First-principles data

* tetragonal Ga2Au2Ba in I4/mmm, #139: PET-OMat-S (machine-learned potential) unit-cell volume (10 atoms) 239.8 Å³, volume per atom 23.98 Å³
* cubic Al6K in Pm-3m, #221: PET-OMAD-S (machine-learned potential) volume of the unit cell 236.7 Å³, number of formula units Z 1
* tetragonal Al2LuLaO6 in I-42m, #121: DFT-PBE volume of the conventional unit cell (Z = 2) 210.9 Å³
* tetragonal Ga2CuPdLa in P4/nmm, #129: DFT (r2SCAN) cell volume V (Z = 2) 190.7 Å³, volume per atom 19.07 Å³
* tetragonal ZnFe2Ti6 in I4/mmm, #139: r2SCAN+rVV10 cell volume V (Z = 2) 262.6 Å³, volume per atom 14.59 Å³
* rhombohedral ordered Cd0.5Zn0.5O in R-3m, #166: DFT (r2SCAN) unit cell volume (hexagonal axes, 12 atoms) 135.7 Å³
* hexagonal Ta3LaO9 in P6_3/m, #176: DFT (r2SCAN) cell volume (Z = 2) 461.2 Å³, volume per atom 17.74 Å³
* rhombohedral AuRbC2N2 in R-3, #148: PET-OMat-S (machine-learned potential) unit cell volume (hexagonal axes, Z = 9) 1488 Å³, volume per atom 27.55 Å³
* NaCdBi in Pnma: DFT (r2SCAN) conventional cell volume (12 atoms) 345.7 Å³, volume per atom 28.81 Å³
* CaPd5AlGa in Cmcm: DFT-PBEsol volume of the unit cell (32 atoms) 494.8 Å³
* orthorhombic PdPtFe2 in Cmcm, #63: EAM (force field) conventional cell volume 208.1 Å³, number of formula units Z 4
* tetragonal SnHfO4 in P-42_1m, #113: SevenNet-0 (machine-learned potential) cell volume 152.4 Å³, number of formula units Z 2
* orthorhombic Pd3Ca2 in Immm, #71: r2SCAN+rVV10 cell volume 206.3 Å³, number of atoms in the cell 10, volume per atom 20.63 Å³
* tetragonal Al8Fe4Mn in I-42m, #121: DFT (r2SCAN) cell volume 693.7 Å³, number of atoms in the cell 52
* orthorhombic Mo6IrScO16 in Immm, #71: r2SCAN+U unit cell volume (48 atoms) 549.1 Å³
* hexagonal NbYN2 in P6_3/mmc, #194: DFT (r2SCAN) unit-cell volume 97.44 Å³, number of atoms in the cell 8
* triclinic Ga6InAlTe4Se4 in P1, #1: MACE-MPA-0+D3(BJ) (machine-learned potential) unit-cell volume 446.0 Å³, number of formula units Z 1
* tetragonal Ga2V2Y in I4/mmm, #139: r2SCAN+SOC cell volume 175.0 Å³, number of atoms in the cell 10, volume per atom 17.50 Å³
* face-centered cubic Ti: DFT-PBEsol unit cell volume (4 atoms) 66.34 Å³
* tetragonal CaB2C2 in I4/mcm, #140: DFT (r2SCAN) volume of the conventional unit cell (Z = 4) 212.2 Å³
* trigonal Al8Mg3La in P3m1, #156: DFT (r2SCAN) cell volume (Z = 1) 234.0 Å³
* tetragonal NbCo2Ge2 in I4/mmm, #139: hybrid DFT (HSE06) unit cell volume (10 atoms) 135.0 Å³
* SrFe2PAs in I4mm: DFT (LDA) unit cell volume 161.7 Å³, number of atoms in the cell 10
* tetragonal Al3Ir4W in P4/mmm, #123: PET-OMat-S (machine-learned potential) unit-cell volume 112.5 Å³, number of atoms in the cell 8